First-principles data

With r2SCAN+rVV10, we obtain for BiInS (C2/m) (remark: with a line 86% as strong at 215 cm⁻¹) a strongest IR peak wavenumber of 223 1/cm.